First-principles data

## Te2Se2O3 (space group #4)
r²SCAN+rVV10 results
total spin moment: 0.00 μB/formula unit